Simulation summary

DFT (r2SCAN) predicts that La5Sn in C2/m has an average QTAIM atomic volume of La of 32.2 Å^3 and an average QTAIM atomic volume of Sn of 41.2 Å^3. DFT (r2SCAN) predicts that BaIr2O6 in P-31m has a magnetic moment of 0.00 μB per atom. DFT (r2SCAN) predicts that monoclinic Ca₂AuGe₂ in C2/m, #12 has a mean net atomic charge of Ca from Bader analysis of 1.39 e, a mean net atomic charge of Au from Bader analysis of -1.11 e and a mean net atomic charge of Ge from Bader analysis of -0.83 e. r2SCAN+rVV10 gives Hg5I2 in C2/m an energy offset between the first and second valence bands of 0.31 eV. DFT (r2SCAN) gives tetragonal TiNbPdCu in P4mm, #99 a bulk modulus B of 175 GPa. DFT (r2SCAN) predicts that tetragonal Ti₃In in I4/mmm, #139 has a shortest Ti–In distance of 2.88 Å and a Ti–Ti nearest-neighbor distance of 2.88 Å. WC predicts that cubic Co₂GaGe in Fm3̄m, #225 has a N(E) within ~0.4 eV of E_F of 0.525 states/eV per atom, a spin polarization near the Fermi level of 11.71 % and a maximum local spin moment of 0.630 μ_B. r2SCAN+rVV10 with HSE06 band edges predicts that the Fm3̄m LiBr(110)/R3̄ ZnPtF₆(011̄2) interface has a barrier height for holes going from LiBr to ZnPtF₆ of 1.84 eV and a barrier height for electrons going from ZnPtF₆ to LiBr of 3.71 eV. r2SCAN + SOC predicts that Sc2CoAs2 in P63/mmc has a m_L(Sc) with spins along the c direction of -0.001 μ_B, a m_L(Co) with spins along the c direction of 0.034 μ_B, a Sc orbital magnetic moment (spin quantization axis along [120]) of -0.002 μ_B and a Co orbital magnetic moment (spin quantization axis along [120]) of 0.064 μ_B. r2SCAN+rVV10 gives monoclinic C₁₅H₆F₄Hg₂N₂O in P2₁, #4 a calculated min. direct gap of 3.20 eV and a calculated SOC-corrected band gap of 3.21 eV. DFT (r2SCAN) predicts that Zr2Zn in I4/mmm has an absolute value of eQV_zz/h at the zinc nucleus of 3.39 MHz and a Zn NQR frequency ν_NQR (highest line) of 1.02 MHz. DFT (r2SCAN) predicts that CaY2Cu in P4/mmm has an elastic constant C11 of 83.9 GPa, an elastic constant C12 of 21.0 GPa, an elastic constant C13 of 25.0 GPa, an elastic constant C33 of 67.2 GPa, an elastic constant C44 of 22.4 GPa and an elastic constant C66 of 15.8 GPa.